Calculated properties

[DFT (PBEsol)] C2OZr6 (No. 162): cell volume V = 147.2 Å³, number of formula units Z = 1
[DFT (r2SCAN)] Hf3N4Sc (No. 221): cell volume V (Z = 1) = 91.76 Å³, volume per atom = 11.47 Å³
[DFT (r2SCAN)] diplatinum silicide (Pt2Si) (No. 139): cell volume V = 92.84 Å³, number of formula units Z = 2
[DFT (r2SCAN)] In2Mg2PdPtZr2 (No. 115): cell volume V (8 atoms) = 153.7 Å³
[r2SCANh] niobium iron antimonide half-Heusler: cell volume V = 205.2 Å³, number of formula units Z = 4, volume per atom = 17.10 Å³
[r2SCAN+U] Li4Ni3Mn3W2O16 (Cm): cell volume V = 570.6 Å³, number of formula units Z = 2
[BLYP] C40 VSi2 (P6422): cell volume V = 120.7 Å³, number of formula units Z = 3, volume per atom = 13.41 Å³
[hybrid DFT (HSE06)] Au2In2SbSn (No. 160): cell volume V (hexagonal axes) = 446.9 Å³, number of atoms in the cell = 18, volume per atom = 24.83 Å³
[DFT-LDA] bcc nickel: cell volume V (2 atoms) = 20.29 Å³
[SOGGA] AlCu (No. 191): cell volume V = 88.32 Å³, number of formula units Z = 3
[DFT (PBEsol)] Cu3AgGa2Al2Te8 (C2): cell volume V = 881.9 Å³, number of formula units Z = 2
[WC] AsMgNa (No. 129): cell volume V (Z = 2) = 138.8 Å³